{"compound": "Zr2FePdCu2In2", "space_group": "P-4m2, No. 115", "method": "DFT-r2SCAN", "bulk resistivity times mean free path along the axis where the product is largest [×10⁻¹⁶ Ω m²]": 18.9}
{"compound": "TaPt2", "space_group": "Immm, No. 71", "method": "DFT-PBEsol", "remark": "without LO-TO splitting", "highest Γ-point phonon frequency [cm⁻¹]": 173}
{"compound": "CsCdP", "space_group": "P-6m2", "method": "HLE16", "electron band mass [m_0]": 0.12}
{"compound": "AuNbS3", "space_group": "P21/m", "method": "r2SCAN+rVV10", "pressure coefficient of the band gap dE_g/dP [meV/GPa]": -47.5, "calculated volumetric deformation potential of the energy gap [eV]": 1.88, "calculated dE_g^dir/d ln V [eV]": 2.15, "bulk modulus of elasticity [GPa]": 39.7}
{"compound": "La2Co2Cl", "space_group": "P-6m2, No. 187", "method": "DFT-r2SCAN", "plasma frequency [eV]": 2.13, "rms electron group velocity at E_F [×10⁵ m/s]": 2.81, "ρ_0λ product [×10⁻¹⁶ Ω m²]": 33.7, "minimum unscreened plasma frequency [eV]": 1.11, "maximum plasma energy ħω_p [eV]": 2.49, "resistivity scaling figure of merit ρλ for the best axis [×10⁻¹⁶ Ω m²]": 26.0}
{"compound": "Sr(NO3)2", "space_group": "Pa-3, No. 205", "system": "interstitial H", "method": "r2SCAN with HSE06 band edges", "remark": "further charges may be stable", "E(+1/-1) - E_VBM [eV]": 3.30, "E_CBM - E(+1/-1) [eV]": 2.58}
{"compound": "CsFe2P4", "space_group": "I4/mmm, No. 139", "system": "double counting: fixed, bands: pbesol, kelvin: 600", "method": "PBEsol+DMFT at 600 K with a fixed double counting, paramagnetic", "DMFT bandgap E_g in the PM phase [eV]": 0.0, "ratio of the DMFT effective mass to the band mass": 1.91, "DMFT-calculated electronic heat capacity coefficient per f.u. [mJ/(mol K²)]": 24.5, "largest persistent on-site moment along one axis in the paramagnetic DMFT solution [Bohr magnetons]": 0.87, "largest single-axis instantaneous local moment from dynamical mean-field theory [Bohr magnetons]": 1.96}
{"compound": "a-ZnO–In2O3–WO3 (55.9 mol% ZnO, 24.2 mol% In2O3, 19.9 mol% WO3)", "method": "r2SCAN+rVV10", "remark": "a learned potential made the glass", "ρ [g/cc]": 6.557, "elastic modulus (E) [GPa]": 86.256, "average cation coordination": 5.021, "avg. bond length [Å]": 2.045, "formation energy relative to the pure elements [eV atom⁻¹]": -1.820}
{"compound": "CrP2Se6", "space_group": "R3, No. 146", "method": "r2SCAN+rVV10", "volume per atom [Å³ per atom]": 24}
{"compound": "monoclinic GeAs (20-1)", "space_group": "C2/m, No. 12", "system": "As termination above 2 As, from the bulk band edges", "method": "r2SCAN+rVV10", "surface ionization potential (IP) [eV]": 4.8}
{"compound": "a-Ge47Te17S36 (at.%)", "method": "r2SCAN with HSE06's shift", "remark": "a learned potential made the glass; this method failed a lab check: Tauc gap, between like materials", "calculated Tauc band gap [eV]": 0.841}
{"compound": "Na2UTeO7", "space_group": "Ama2", "method": "DFT-r2SCAN", "G [GPa]": 48.7, "elastic modulus (E) [GPa]": 123, "Poisson's ratio": 0.26, "mass density [g/cc]": 5.89, "bulk modulus of elasticity [GPa]": 80.9, "A^U": 0.52}
{"compound": "Cr2CoNi3", "space_group": "P2/c, No. 13", "method": "DFT-r2SCAN", "plasma frequency [eV]": 2.10, "rms electron group velocity at E_F [×10⁵ m/s]": 1.41, "ρ_0λ product [×10⁻¹⁶ Ω m²]": 17.3, "minimum unscreened plasma frequency [eV]": 1.76, "maximum plasma energy ħω_p [eV]": 2.36, "resistivity scaling figure of merit ρλ for the best axis [×10⁻¹⁶ Ω m²]": 14.4}
{"compound": "TaTiPd4Zn2", "space_group": "Cmmm", "method": "DFT-PBEsol", "remark": "doubtful: it relaxed to a cell whose proportions differ from the given one's by over 8%", "D(E) averaged from about 0.4 eV below to about 0.4 eV above E_F [states/eV per atom]": 0.713, "near-E_F spin polarization [%]": 10.37, "modulus of rigidity (Hill average) [GPa]": 50.64, "Young's modulus (Voigt–Reuss–Hill average) [GPa]": 139.6, "highest phonon frequency at q = 0 for the cell used in the calculation [cm⁻¹]": 246.3, "largest single-site spin moment (m_max) [Bohr magnetons]": 0.312}
{"compound": "Ba2InSnO6", "space_group": "Fm-3m, No. 225", "method": "DFT-r2SCAN", "frequency of the uppermost O NQR line [MHz]": 1.25}
{"compound": "CaO(001) covered by Ba(110)", "method": "r2SCAN+rVV10", "remark": "this method failed a lab check: a work of adhesion's change between two substrates", "work of separation (WoS) [J/m^2]": 0.420, "adhesion energy W_ad (capped at twice the metal's surface energy) [J/m^2]": 0.422, "wetting angle θ [°]": 86.8}
{"compound": "ZrTiAu", "space_group": "Imma, No. 74", "method": "DFT-PBEsol", "remark": "doubtful", "dimensionless electron–phonon coupling λ_el-ph": 1.033, "mean free path l_e of conduction electrons at 300 K [nm]": 1.156}
{"compound": "RbPrSe2(0001) with a SiO2(101) (P4_12_12) overlayer", "method": "r2SCAN+rVV10 with HSE06 band edges", "remark": "4f levels left out", "valence band offset of SiO2 with respect to RbPrSe2 [eV]": -4.95, "conduction band offset of SiO2 with respect to RbPrSe2 [eV]": 0.0928}
{"compound": "K3Pb2PaS6", "space_group": "C2/m", "method": "r2SCAN+rVV10 shifted to the HSE06 gap", "refractive index in the long-wavelength limit": 2.36, "high-frequency dielectric constant ε_∞": 5.57, "refractive index at 589 nm": 2.50, "long-wavelength refractive-index anisotropy": 0.221, "birefringence at 589 nm": 0.288, "Abbe no.": 12}
{"compound": "KSbSe2", "space_group": "P-1, No. 2", "system": "on the r2SCAN+rVV10 structure", "method": "QSGW with the vertex", "calculated smallest direct gap [eV]": 2.61}
{"compound": "Cd6Ag2Ga", "space_group": "P-3m1, No. 164", "method": "SOGGA", "volume per atom [Å³ per atom]": 19}
{"compound": "BaRh2In5", "space_group": "Immm, No. 71", "method": "DFT-r2SCAN", "wavelength of the reflectance dip [nm]": 410, "reflectivity at the bottom of the spectral dip [%]": 38}
{"compound": "CdGeO3 ilmenite", "space_group": "R-3", "method": "DFT-r2SCAN", "2p-projected electron count per O site in the occupied bands": 5.1, "centroid of the occupied O 2p PDOS (E_VBM = 0) [eV]": -2.28}
{"compound": "MoO(P2O7)", "space_group": "P2_1/c, No. 14", "method": "r2SCAN shifted to the HSE06 gap", "lowest photon energy with direct absorption coefficient α_dir ≥ 1 μm⁻¹ [eV]": 3.14, "calculated onset–gap separation (E_onset − E_gap) [eV]": 0.00, "lowest photon energy with direct absorption coefficient α_dir ≥ 10 μm⁻¹ [eV]": 3.18, "direct-transition absorption coefficient α(589 nm) [per μm]": 0.00, "theoretical maximum power conversion efficiency of a 0.5 μm thick solar cell from direct absorption [%]": 3.1}
{"compound": "MgMnSi", "space_group": "P4/nmm", "method": "DFT-PBEsol", "volume per atom [Å³ per atom]": 15}
{"compound": "Zr2CoGa8", "space_group": "P4/mmm, No. 123", "method": "DFT-r2SCAN", "formation enthalpy [eV atom⁻¹]": -0.4}
{"compound": "C14H13N5O5S", "space_group": "P-1", "method": "r2SCAN+rVV10 shifted to the HSE06 gap", "refractive index in the long-wavelength limit": 1.78, "high-frequency dielectric constant ε_∞": 3.16, "refractive index at 589 nm": 1.82, "long-wavelength refractive-index anisotropy": 0.387, "birefringence at 589 nm": 0.438, "Abbe no.": 23}
{"compound": "Ti4FeN2", "space_group": "Cmcm", "method": "DFT-r2SCAN", "formation enthalpy [eV atom⁻¹]": -1.2}
{"compound": "Rh3ZnAl2", "space_group": "P4/mmm, No. 123", "method": "DFT-r2SCAN", "4d-projected electron count per Rh site in the occupied bands": 8.6, "rhodium 4d band centre (filled states only, Fermi level at zero) [eV]": -2.78, "3d-projected electron count per Zn site in the occupied bands": 10, "zinc 3d band centre (filled states only, Fermi level at zero) [eV]": -7.06, "3p-projected electron count per Al site in the occupied bands": 2.1, "aluminum 3p band centre (filled states only, Fermi level at zero) [eV]": -4.29}
{"compound": "Ruddlesden–Popper Gd2Ti2O5S2", "measured": "optical gap = 2.1 eV", "method": "DFT-HSE06", "calculated smallest direct gap [eV]": 1.98, "calculated band gap with SOC [eV]": 1.91}
{"compound": "YMgInS4", "space_group": "Imma, No. 74", "method": "DFT-r2SCAN", "vibrational free energy F_vib at T = 50 K [meV per atom]": 37, "vibrational free energy F_vib at T = 100 K [meV per atom]": 34, "vibrational free energy F_vib at T = 200 K [meV per atom]": 18, "vibrational free energy F_vib at T = 600 K [meV per atom]": -131, "vibrational free energy F_vib at T = 1000 K [meV per atom]": -352}
{"compound": "Ba2MnHfO6", "space_group": "Fm-3m, No. 225", "method": "r2SCAN+U", "E_hull [meV per atom]": 47, "mass density [g/cc]": 7.67, "formation energy E_f calculated with spin–orbit coupling (SOC) [eV atom⁻¹]": -3.106}